Simulation summary

HISS+SOC gives NbAl2 (P6/mmm) a theoretical E_gap of 0.00 eV.
HSE06 predicts that MnSn(BO3)2 (R-3) has a theoretical E_gap of 4.14 eV.
HSE06 predicts that GdIrCl6 (C2) has a theoretical E_gap of 3.54 eV.
r2SCAN-L gives Pb2NbTaO6 (#123) (at 4 GPa) a theoretical E_gap of 0.00 eV.